Q: What does HSEsol give for Sc5Ag4Al (P4/mmm)?
A: The theoretical band gap is 0.00 eV.